First-principles data

Q: What does r²SCAN give for NaEuAsS4 in Ama2?
A: The electron mass parallel to the a-axis is 0.89 m_0, the electron effective mass along b is 1.4 m_0 and the m$_e$*[001] is 1.6 m_0.

Q: What does r²SCAN+U give for Ni$_2$O(SO$_4$) in C2/m?
A: The electron mass parallel to the a-axis is 6.7 m_0 and the electron effective mass along b is 17 m_0.

Task: estimate the r²SCAN+U+rVV10 result for MgCoCl4 in P2/m.
Answer: electron effective mass along b 16 m_0

Q: What does r²SCAN+rVV10 give for Rb2PtI4 in I4/mmm?
A: The m$_n$* parallel to the (001) plane is 0.44 m_0.

Q: What does r²SCAN+U give for zinc iron oxide in P3m1?
A: The m$_n$* parallel to the (001) plane is 2.0 m_0.

Task: estimate the r²SCAN result for monoclinic CaAg₂US₄ in Cm, #8.
Answer: electron effective mass along b 3.9 m_0, effective electron mass at 6° to the a* axis 6.8 m_0 and effective mass of electrons at an angle of 6° to the crystallographic c axis 8.2 m_0

Q: What does r²SCAN give for SmP3O9 in C2221?
A: The m$_e$*[001] is 0.51 m_0, the electron mass parallel to the a-axis is 0.56 m_0 and the electron effective mass along b is 0.59 m_0.

Task: estimate the r²SCAN+rVV10 result for rhombohedral RbLi₂PuI₆ in R3, #146.
Answer: m$_e$*[001] 44 m_0

Q: What does r²SCAN give for orthorhombic Ra₂PuN₃ in Cmcm, #63?
A: The electron effective mass along b is 0.43 m_0, the m$_e$*[001] is 0.85 m_0 and the electron mass parallel to the a-axis is 2.5 m_0.

Task: estimate the r²SCAN result for P2Te3O11 in P21/c.
Answer: electron effective mass along b 1.1 m_0, electron mass 4° off the ab-plane normal 2.5 m_0 and conduction-band effective mass at 4° from the a axis 9.7 m_0

Q: What does r²SCAN+U give for Sr$_6$Ni$_5$O$_{15}$ in R32?
A: The m$_n$* parallel to the (001) plane is 8.6 m_0 and the m$_e$*[001] is 2.7 m_0.

Task: estimate the r²SCAN+rVV10 result for C$_{12}$H$_{18}$CdN$_2$O$_6$ in C2/c.
Answer: effective mass of electrons in the [101] direction 2.5 m_0

Q: What does r²SCAN+rVV10 give for CuN$_4$S$_4$Cl$_2$ in Pnma?
A: The electron effective mass along b is 8.3 m_0 and the m$_e$*[001] is 27 m_0.

Task: estimate the r²SCAN+U+rVV10 result for KGe2VCl8 in P-1.
Answer: electron effective mass along a direction 10° from [1−10] 5.8 m_0, electron effective mass along a direction 3° from [111] 9.2 m_0 and electron effective mass along a direction 16° from [11−1] 30 m_0

Q: What does r²SCAN give for tetragonal strontium bismuth tantalum oxide?
A: The m$_n$* parallel to the (001) plane is 0.34 m_0 and the m$_e$*[001] is 7.6 m_0.

Task: estimate the r²SCAN+U+rVV10 result for NiSnBr$_6$ in P-31c.
Answer: m$_n$* parallel to the (001) plane 1.6 m_0 and m$_e$*[001] 1.7 m_0